Computed values

According to r2SCAN+rVV10, recoil-free γ-ray resonance absorption by gadolinium-155 in GdCl4 [C2/m] has a Gd Mössbauer isomer shift with respect to a source in SmPd3 of 0.54 mm/s, a Gd quadrupole coupling constant of -2.65 mm/s, an electric field gradient Vzz at Gd of -6.03 ×10²¹ V/m² and an asymmetry parameter of the electric field gradient at Gd of 0.84.
According to r2SCAN, recoil-free γ-ray resonance absorption by gadolinium-155 in GdNb2O6 [P-1] has a Gd Mössbauer isomer shift with respect to a source in SmPd3 of 0.58 mm/s, a Gd quadrupole coupling constant of 7.31 mm/s, an electric field gradient Vzz at Gd of 16.6 ×10²¹ V/m² and an asymmetry parameter of the electric field gradient at Gd of 0.76.